Simulation summary

According to DFT (PBE), CdS (R3m, No. 160) has a net moment per formula unit of 0.00 μB.